First-principles data

Compound & Symmetry & Method & Result \\
\hline
Ru2CuAl3 & P3m1 & WC & cell volume (Z = 1) 83.38 Å³; volume per atom 13.90 Å³ \\
Ga$_2$SiS & No. 122 & r²SCAN-L & unit cell volume 345.4 Å³; number of atoms in the cell 16; volume per atom 21.59 Å³ \\